Computed values

| Compound | Symmetry | System | Functional | Calculated bandgap energy [eV] |
|---|---|---|---|---|
| Al2ScZn | F-43m | on the lattice of Mg2ScZn | DFT-HSE06 | 0.00 |